trigonal BaAuBr (P-3m1) | r2SCAN+rVV10 | magnetic moment 0.00 μB per formula unit